Simulation summary

Within r²SCAN+U, VYF7 in P21/c is found to have a hole eff. mass (b direction) of 4.1 m0 and a c-axis hole effective mass of 9.8 m0.
Within r2SCAN, Mg3Cs4H10 in Cmce is found to have a hole eff. mass (b direction) of 1.6 m0, a c-axis hole effective mass of 1.9 m0 and a mh* along a of 4.2 m0.
Within r²SCAN+rVV10, Rb3CaSn2Br9 in P-3m1 is found to have a basal-plane hole effective mass of 0.59 m0 and a c-axis hole effective mass of 0.41 m0.
Within r²SCAN+rVV10, Au3Rb5O2 in Pbam is found to have a c-axis hole effective mass of 2.5 m0, a mh* along a of 4.0 m0 and a hole eff. mass (b direction) of 15 m0.
Cd2ThBa2Sb4 in C2/m was studied in r²SCAN+rVV10, where its mh at 5° to [001] equals 0.21 m0, its hole eff. mass (b direction) equals 0.49 m0 and its effective mass of holes at 5° to the bc-plane normal equals 0.85 m0.
Within r2SCAN, Ga2BaB2O7 in Cmcm is found to have a hole eff. mass (b direction) of 2.5 m0, a c-axis hole effective mass of 6.7 m0 and a mh* along a of 8.3 m0.
Within r2SCAN, KAcC2N4 in I422 is found to have a basal-plane hole effective mass of 1.3 m0 and a c-axis hole effective mass of 2.9 m0.
Gd2O2CN2 in P63/mmc was studied in r2SCAN, where its basal-plane hole effective mass equals 3.3 m0 and its c-axis hole effective mass equals 2.5 m0.
Within r2SCAN, Sc3O3N in P21/m is found to have a mh at 5° to [001] of 0.66 m0, a hole eff. mass (b direction) of 2.6 m0 and an effective mass of holes at 5° to the bc-plane normal of 9.7 m0.
Within r²SCAN+U, UScLi4O6 in C2 is found to have a mh at 3° to [001] of 36 m0.
C11H11N3S2 in P-1 was studied in r²SCAN+rVV10, where its mh at 10° to [100] equals 6.2 m0 and its hole effective mass at 10° from the normal to the ac plane equals 20 m0.
GdTl3S3 in P21/m was studied in r²SCAN+rVV10, where its mh* along a equals 0.28 m0, its hole eff. mass (b direction) equals 0.41 m0 and its effective hole mass along the ab-plane normal equals 46 m0.
AgTiO5As in C2/c was studied in r2SCAN, where its hole eff. mass (6° from ab-plane normal) equals 3.5 m0, its mh at 6° to [100] equals 5.8 m0 and its hole eff. mass (b direction) equals 10 m0.
Ca2PO4Br in Pbcm was studied in r2SCAN, where its hole eff. mass (b direction) equals 0.42 m0.
Ag3NbTe2Se2 in Cmm2 was studied in r²SCAN+rVV10, where its mh* along a equals 0.42 m0, its c-axis hole effective mass equals 0.52 m0 and its hole eff. mass (b direction) equals 0.86 m0.
Cu2CsH3 in Cmcm was studied in r2SCAN, where its c-axis hole effective mass equals 0.40 m0, its mh* along a equals 5.4 m0 and its hole eff. mass (b direction) equals 5.8 m0.